Q: What does r2SCAN meta-GGA give for BaSrCaWO6 (Cm)?
A: The unit cell volume (20 atoms) is 287.4 Å³.

Task: estimate the GGA-PBEsol result for CdV2Se4 (Fd-3m).
Answer: unit cell volume 1238 Å³, number of formula units Z 8 and volume per atom 22.11 Å³

Q: What does GGA-PBEsol give for InGaNAs (Pmm2)?
A: The unit cell volume is 222.4 Å³, the number of atoms in the cell is 12 and the volume per atom is 18.53 Å³.

Task: estimate the GGA-PBEsol result for Ga₃As₂Sb (C222₁).
Answer: unit cell volume 588.6 Å³ and number of atoms in the cell 24

Task: estimate the r²SCAN+U result for CaCo₄O₈ (C2/m).
Answer: unit cell volume (26 atoms) 298.7 Å³

Task: estimate the r2SCAN meta-GGA result for SrIrSi3 (I4mm).
Answer: unit cell volume (10 atoms) 182.3 Å³

Q: What does r2SCAN meta-GGA give for nickel?
A: The unit cell volume (4 atoms) is 42.11 Å³ and the volume per atom is 10.53 Å³.

Q: What does MACE-MPA-0 (machine-learned potential) give for NbWMoNi (F4̄3m)?
A: The unit cell volume (Z = 4) is 243.1 Å³.

Task: estimate the r2SCAN meta-GGA result for Na₂SiTeO₆ (R3).
Answer: unit cell volume (hexagonal axes, 30 atoms) 341.1 Å³ and volume per atom 11.37 Å³

Task: estimate the GGA-PBEsol result for AlB2 (P6/mmm).
Answer: unit cell volume (3 atoms) 25.41 Å³ and volume per atom 8.470 Å³

Q: What does GGA-PBEsol give for SrLa₃Ag₂Zn₂ (Cm)?
A: The unit cell volume is 429.0 Å³, the number of atoms in the cell is 16 and the volume per atom is 26.81 Å³.

Task: estimate the r2SCAN meta-GGA result for thiospinel manganese thiochromite.
Answer: unit cell volume 1032 Å³ and number of formula units Z 8

Q: What does GGA-PBE give for HfMnIr₂ (Fm3̄m)?
A: The unit cell volume is 256.8 Å³, the number of atoms in the cell is 16 and the volume per atom is 16.05 Å³.

Task: estimate the r²SCAN+rVV10 result for MgMnP₂S₆ (C2).
Answer: unit cell volume 412.8 Å³ and number of atoms in the cell 20

Task: estimate the HSE06 hybrid DFT result for KAlTe2 (I4/mcm).
Answer: unit cell volume 525.7 Å³ and number of atoms in the cell 16

Task: estimate the GGA-PBEsol result for CaLaPd₂Pb₂ (P3̄m1).
Answer: unit cell volume (6 atoms) 140.4 Å³

Q: What does r2SCAN meta-GGA give for K4CdF6 (R-3c)?
A: The unit cell volume (hexagonal axes, 66 atoms) is 1159 Å³.

Task: estimate the SCAN+rVV10 result for ZnSnTeO₆ (P312).
Answer: unit cell volume (9 atoms) 104.1 Å³

Q: What does GGA-PBE give for β-Zn2V2O7 (C2/m)?
A: The unit cell volume is 287.2 Å³ and the number of formula units Z is 2.

Task: estimate the HSE06 hybrid DFT result for rhombohedral Lu₆MoO₁₂.
Answer: unit cell volume (hexagonal axes) 730.7 Å³, number of atoms in the cell 57 and volume per atom 12.82 Å³

Task: estimate the r2SCAN meta-GGA result for HfZr2Cu (P4/mmm).
Answer: unit cell volume (4 atoms) 79.96 Å³ and volume per atom 19.99 Å³

Q: What does r2SCAN meta-GGA give for EuMnB₄ (Cmmm)?
A: The unit cell volume is 242.6 Å³ and the number of formula units Z is 4.

Task: estimate the SevenNet-0 (machine-learned potential) result for Sc5Rh4Cu (P4/mmm).
Answer: unit cell volume (10 atoms) 170.5 Å³ and volume per atom 17.05 Å³

Task: estimate the MS-B86bl result for beryllia (I4/m).
Answer: unit cell volume (Z = 8) 131.0 Å³ and volume per atom 8.190 Å³

Q: What does AM05 give for Sn2Ge5Si (P3m1)?
A: The unit cell volume is 205.2 Å³, the number of formula units Z is 1 and the volume per atom is 25.66 Å³.

Task: estimate the GGA-PBE result for CaMg₃H₈ (Immm).
Answer: unit cell volume (Z = 2) 269.7 Å³ and volume per atom 11.24 Å³

Task: estimate the r2SCAN meta-GGA result for Sr2GaNbO6 (I4/m).
Answer: unit cell volume 246.2 Å³, number of formula units Z 2 and volume per atom 12.31 Å³

Task: estimate the r2SCAN meta-GGA result for Cd₂(BO₃)(OH)·H₂O (P1).
Answer: unit cell volume (11 atoms) 117.2 Å³

Q: What does r²SCAN+rVV10 give for Hf3TiTe2 (C2/m)?
A: The unit cell volume is 549.1 Å³ and the number of formula units Z is 4.

Q: What does SevenNet-l3i5 (machine-learned potential) give for chromium monophosphide (I4/mmm)?
A: The unit cell volume (4 atoms) is 59.60 Å³.

Task: estimate the r²SCAN+D3(BJ) result for Au2S2IBr (P1).
Answer: unit cell volume 159.7 Å³ and number of formula units Z 1

Q: What does r²SCAN+rVV10 give for Al₂GeS (I4̄2d)?
A: The unit cell volume is 346.6 Å³ and the number of atoms in the cell is 16.